Computed values

Crystal, Space group, Method, Estimated Stokes shift of Ce³⁺ [eV]
Ba2SiSe4, "P21/m, No. 11", an estimate of Ce³⁺'s light (r2SCAN+U ΔSCF and a learned potential's force constants), 0.07